Calculated properties

CaCuTi(PO4)3 (space group R3c) / DFT-r2SCAN / formation energy: -2.47 eV/atom
K2CaPu3O12 (space group C2/m) / DFT-r2SCAN / hole mass (along b): 31 m_e / hole mass (at 12° from c): 33 m_e